Calculated properties

1. Sn4Si9C in Cm: PET-OMat-S (machine-learned potential) volume of the unit cell (28 atoms) 614.6 Å³